DFT results

When YPd2Ge2 [I4/mmm] is calculated with GAM, the conventional cell volume is 187.4 Å³, the number of atoms in the cell is 10 and the volume per atom is 18.74 Å³.

When SrGa2Se4 [Fddd] is calculated with DFT (r2SCAN), the volume of the unit cell (224 atoms) is 6082 Å³ and the volume per atom is 27.15 Å³.

When AlDy2FrO5 [I4/mcm] is calculated with DFT (r2SCAN), the cell volume V (36 atoms) is 503.3 Å³.

We ran SevenNet-0 (machine-learned potential) on Ni3In2Sn [P6/mmm] and found that its cell volume is 105.1 Å³ and its number of formula units Z is 1.

When YSn3 [Pm-3m] is calculated with DFT (PBEsol), the unit-cell volume (Z = 1) is 99.68 Å³ and the volume per atom is 24.92 Å³.

We ran hybrid DFT (HSE06) on AsCs2K2Mg4Sb3 [I4mm] and found that its cell volume V is 808.8 Å³ and its number of formula units Z is 2.

When Cd2HgZnSe4 [P3m1] is calculated with DFT (PBEsol), the cell volume V is 214.4 Å³, the number of formula units Z is 1 and the volume per atom is 26.80 Å³.

We ran hybrid DFT (HSE06) on AgPd3PtSr [R3m] and found that its volume of the conventional unit cell (hexagonal axes, 18 atoms) is 334.4 Å³.

We ran WC on GaGe2MgY [P3m1] and found that its volume of the unit cell is 106.4 Å³ and its number of formula units Z is 1.

We ran DFT (PBEsol) on AgCoF4 [Cmmm] (remark: not the ground state) and found that its cell volume (12 atoms) is 162.4 Å³.

When C16H12N2O [P-1] is calculated with r2SCAN+rVV10, the unit cell volume is 591.5 Å³ and the number of formula units Z is 2.

We ran BEEF-vdW on Tl4Nb2S11 [P-1] and found that its conventional cell volume (Z = 2) is 994.8 Å³.

We ran MACE-MPA-0 (machine-learned potential) on AuLaYZn [P4mm] and found that its cell volume V (4 atoms) is 100.2 Å³.

We ran DFT (r2SCAN) on HfNiSi [P-62m] and found that its unit-cell volume is 130.1 Å³, its number of formula units Z is 3 and its volume per atom is 14.46 Å³.

When Cd3S3SeSn [R3m] is calculated with HISS, the unit cell volume (hexagonal axes) is 522.9 Å³ and the number of formula units Z is 3.

When AuBa2Ga4Pd3 [P-4m2] is calculated with DFT (r2SCAN), the unit cell volume is 216.8 Å³ and the number of formula units Z is 1.

We ran DFT (PBEsol) on NaAgC2N2 [R-3m] and found that its unit-cell volume (hexagonal axes, Z = 3) is 308.5 Å³.

We ran DFT (r2SCAN) on GdMg11FeSi11O36 [Pm] and found that its unit cell volume (60 atoms) is 507.0 Å³.

When Na3AsSe4 [P-421c] is calculated with PET-OMat-S (machine-learned potential), the unit cell volume is 414.7 Å³, the number of atoms in the cell is 16 and the volume per atom is 25.92 Å³.

When B4Hf3Ti [Pmm2] is calculated with HSEsol+SOC, the unit-cell volume is 96.91 Å³ and the number of formula units Z is 1.

When Ir2ZnZr [P4/mmm] is calculated with LAK, the cell volume V (4 atoms) is 64.31 Å³.

We ran r2SCAN+rVV10 on BrIn3Te4 [Pna2_1] and found that its conventional cell volume (32 atoms) is 1161 Å³.

We ran DFT (r2SCAN) on Mg2Ni3GaO8 [R3m] and found that its unit cell volume (hexagonal axes, Z = 3) is 413.7 Å³.

When Sn [Cmcm] is calculated with PET-MAD-S 1.6 (machine-learned potential), the cell volume V (24 atoms) is 921.3 Å³.